compound & space group & theory & result \\
\hline
Ni2TlGaO5 & Cmcm & PBE+U & volume of the conventional unit cell 452.9 Å³; number of formula units Z 4 \\
Cr8Ru & I4/mmm & DFT-PBEsol & cell volume V (18 atoms) 206.1 Å³; volume per atom 11.45 Å³ \\
Ti2Mo & C2/m & DFT-r2SCAN & unit cell volume 98.52 Å³; number of atoms in the cell 6 \\
In3Se2 & R-3m & r2SCAN+D4 & cell volume (hexagonal axes, 15 atoms) 397.6 Å³; volume per atom 26.51 Å³ \\